First-principles data

SG4 predicts that C7Si9 (space group R3m) (remark: doubtful: it includes the strain energy of another functional's geometry) has a formation energy from the elements of 0.42 eV atom⁻¹. r2SCAN+rVV10 gives Co4WTi5 (space group P4/mmm, #123) a formation energy from the elements of -0.22 eV atom⁻¹. r2SCAN meta-GGA gives RhCo8Se8 (space group Fm-3m, #225) a formation energy from the elements of -0.24 eV atom⁻¹. GGA-PBEsol predicts that Pb6Zn2TeSSe6 (space group I4mm) has a formation energy from the elements of -0.39 eV atom⁻¹. r2SCAN+D3(BJ) gives AlLaF6 (space group Fm-3m, #225) a formation energy from the elements of -4.10 eV atom⁻¹. r2SCAN meta-GGA predicts that Zn3Pd8P2 (space group Cmmm, #65) has a formation energy from the elements of -0.48 eV atom⁻¹. r2SCAN meta-GGA gives CaSiPAs (space group I2_12_12_1, #24) a formation energy from the elements of -0.74 eV atom⁻¹. r2SCAN meta-GGA predicts that Pt3Pd3Si8 (space group P2/m, #10) has a formation energy from the elements of -0.41 eV atom⁻¹. r2SCAN meta-GGA predicts that PdRaCl6 (space group R-3m, #166) has a formation energy from the elements of -1.41 eV atom⁻¹. In the lab, PbB4O7 (Pmn21) shows a formation enthalpy of -2858 kJ/mol (298 K). GGA-PBEsol predicts that lead tetraborate (space group Pmn2_1, #31) has a formation energy from the elements of -2.34 eV atom⁻¹. r2SCAN meta-GGA gives MgSr2Ba3 (space group Cmmm, #65) a formation energy from the elements of 0.00 eV atom⁻¹. PET-OMat-S (machine-learned potential) predicts that AgPd2NiMg4 (space group R-3m, #166) has a formation energy from the elements of -0.45 eV atom⁻¹. rVV10 gives Sn3S2Se2Te2 (space group P3m1) a formation energy from the elements of -0.24 eV atom⁻¹. r2SCAN+U gives FeV(PO4)2F2 (space group P-1) a formation energy from the elements of -2.37 eV atom⁻¹. r2SCAN meta-GGA gives PuSc2TlO8 (space group Cmmm, #65) a formation energy from the elements of -2.59 eV atom⁻¹. r2SCAN meta-GGA predicts that NiCo2Ta (space group R-3m, #166) has a formation energy from the elements of -0.19 eV atom⁻¹. GGA-PBE gives AlZn3Ni4Y16 (space group R3m, #160) a formation energy from the elements of -0.30 eV atom⁻¹. r2SCAN meta-GGA predicts that Mn4ZrCaSi4 (space group P4/mmm, #123) has a formation energy from the elements of -0.51 eV atom⁻¹. MACE-MPA-0 (machine-learned potential) gives SnInBr3 (space group R-3, #148) a formation energy from the elements of -0.90 eV atom⁻¹. GGA-PBEsol predicts that CdBe4MgTe6 (space group P3, #143) has a formation energy from the elements of -0.38 eV atom⁻¹. GGA-PBEsol gives SiC2N4 (space group Pn-3m, #224) a formation energy from the elements of -0.21 eV atom⁻¹. r2SCAN+rVV10 predicts that Ag2NaCs3P2 (space group Pm, #6) has a formation energy from the elements of -0.38 eV atom⁻¹. r2SCAN meta-GGA predicts that Al2Ga2TcRe3Si4 (space group P4mm, #99) has a formation energy from the elements of -0.48 eV atom⁻¹. r2SCAN meta-GGA gives Ca2Ni4RhGe3 (space group P-4m2) a formation energy from the elements of -0.46 eV atom⁻¹.